At the r2SCAN+DMFT at 600 K with a fixed double counting level, CCo₆Pd₂ in P4/mmm (double counting: fixed, bands: r2scan, kelvin: 600) shows a magnetic-ion character at the poorer band edge in DMFT, set to 0 if gapless or if a wide band determines the gap of 0.00 % and an average long-lived magnetic moment of the Co atoms from DMFT of 0.99 μB. At the r2SCAN+DMFT at 600 K with a fixed double counting level, NbMnFeAl in F-43m (double counting: fixed, bands: r2scan, kelvin: 600) shows a magnetic-ion character at the poorer band edge in DMFT, set to 0 if gapless or if a wide band determines the gap of 0.00 %. At the PBEsol+DMFT at 600 K with a fixed double counting level, Ga₃Mn₅ in Cmmm shows a magnetic-ion character at the poorer band edge in DMFT, set to 0 if gapless or if a wide band determines the gap of 0.00 % and an average long-lived magnetic moment of the Mn atoms from DMFT of 3.06 μB. At the r2SCAN+DMFT at 600 K with U = 5.3 eV level, IrKO₃ in Pm3̄m (u: 5.3, double counting: following, bands: r2scan, kelvin: 600) shows a magnetic-ion character at the poorer band edge in DMFT, set to 0 if gapless or if a wide band determines the gap of 0.00 %. According to r2SCAN+DMFT at 600 K with a fixed double counting, C₂FeRuY₂ in Pmmm (double counting: fixed, bands: r2scan, kelvin: 600) has a magnetic-ion character at the poorer band edge in DMFT, set to 0 if gapless or if a wide band determines the gap of 0.00 %. At the PBEsol+DMFT at 600 K with a fixed double counting level, Co₅ScSi₂ in P4/mmm (double counting: fixed, bands: pbesol, kelvin: 600) shows a magnetic-ion character at the poorer band edge in DMFT, set to 0 if gapless or if a wide band determines the gap of 0.00 %. According to r2SCAN+DMFT at 600 K with a fixed double counting, Fe₇Nb₄Si in P3̄m1 (double counting: fixed, bands: r2scan, kelvin: 600) has a magnetic-ion character at the poorer band edge in DMFT, set to 0 if gapless or if a wide band determines the gap of 0.00 %. According to r2SCAN+DMFT at 600 K with a fixed double counting, spinel cadmium chromium sulfide has a magnetic-ion character at the poorer band edge in DMFT, set to 0 if gapless or if a wide band determines the gap of 33 % and an average long-lived magnetic moment of the Cr atoms from DMFT of 3.08 μB. According to PBEsol+DMFT at 600 K with a fixed double counting, Be₁₅Co₈Hf₆ in Fm3̄m (double counting: fixed, bands: pbesol, kelvin: 600) has a magnetic-ion character at the poorer band edge in DMFT, set to 0 if gapless or if a wide band determines the gap of 0.00 %. At the PBEsol+DMFT at 600 K with a fixed double counting level, CoNiIr2 in I-4m2 (double counting: fixed, bands: pbesol, kelvin: 600) shows a magnetic-ion character at the poorer band edge in DMFT, set to 0 if gapless or if a wide band determines the gap of 0.00 %. According to r2SCAN+DMFT at 600 K with a fixed double counting, Fe₃Ge₄Rh in R3 (double counting: fixed, bands: r2scan, kelvin: 600) has a magnetic-ion character at the poorer band edge in DMFT, set to 0 if gapless or if a wide band determines the gap of 0.00 %. According to r2SCAN+DMFT at 600 K with a fixed double counting, Fe₃Rh₄Sc in Im3̄m (double counting: fixed, bands: r2scan, kelvin: 600) has a magnetic-ion character at the poorer band edge in DMFT, set to 0 if gapless or if a wide band determines the gap of 0.00 % and an average long-lived magnetic moment of the Fe atoms from DMFT of 2.80 μB. At the r2SCAN+DMFT at 600 K with a fixed double counting level, Ba₂CoH₆ in Fm3̄m (double counting: fixed, kelvin: 600) shows a magnetic-ion character at the poorer band edge in DMFT, set to 0 if gapless or if a wide band determines the gap of 0.00 %. At the PBEsol+DMFT at 600 K level, Ba₂O₉Ti₅ in P4/mmm shows a magnetic-ion character at the poorer band edge in DMFT, set to 0 if gapless or if a wide band determines the gap of 0.00 %. According to r2SCAN+DMFT at 600 K with a fixed double counting, Co₁₅Ni₂Pd in P6̄2m (double counting: fixed, bands: r2scan, kelvin: 600) has a magnetic-ion character at the poorer band edge in DMFT, set to 0 if gapless or if a wide band determines the gap of 0.00 %. According to r2SCAN+DMFT at 600 K with a fixed double counting, Mn3Fe in Pmmm has a magnetic-ion character at the poorer band edge in DMFT, set to 0 if gapless or if a wide band determines the gap of 0.00 %.